Calculated properties

* GaIn4N2Sb3 (space group R3m): PBEsol wavenumber of the lowest-lying optical phonon at the Brillouin zone centre (negative if imaginary) 20.11 cm-1
* NiCoW2Nb4 (space group R-3m): MACE-MPA-0 (machine-learned potential) atomic volume 15.9 Å³ per atom
* AgPd7 (space group Fm-3m): PET-OMAD-S (machine-learned potential) atomic volume 14.7 Å³ per atom
* amorphous Si0.61Ti0.18P0.14Zr0.07O2.07: r²SCAN+rVV10 (remark: a learned potential made the glass) mass density 2.64 g/cm³
* Y3PS2 (space group C2/c): optB88-vdW (remark: doubtful: it includes the strain energy of another functional's geometry) E_f -2.25 eV per atom
* Tl3SbS3 (space group R3m), substitutional Se impurity at the S site (Se_{S}), in the growth that favours it most: r²SCAN+rVV10 with HSE06 band edges (remark: further charges may be stable) formation energy E_f of the defect with charge +2 for a Fermi level at the top of the valence band 0.04 eV, formation energy E_f of the defect with charge 0 for a Fermi level at the top of the valence band 0.05 eV
* Pu4SrO12 (space group C2/m): r²SCAN+U saturation magnetic polarisation Js 0.41 T
* Rh6Fe2B (space group Fm-3m): r2SCAN PDOS(EF) of iron 3d orbitals per eV per atom of Fe 0.23, PDOS(EF) of rhodium 4d orbitals per eV per atom of Rh 0.73, PDOS(EF) of boron 2p orbitals per eV per atom of B 0.088